DFT results

With GAM, we obtain for Li2LaGaO4 in I-42m a lowest Γ-point phonon frequency excluding acoustic modes (imaginary reported as negative) of 130.9 cm-1, a direction-averaged optical dielectric constant of 3.948, a n∞ (orientational average) of 1.987 and an optical birefringence (extraordinary minus ordinary) of -0.014.

With r2SCAN+rVV10, we obtain for C₇H₁₂Cl₃NO₄S in P1̄, #2 a CBM effective mass of 3.50 m_e.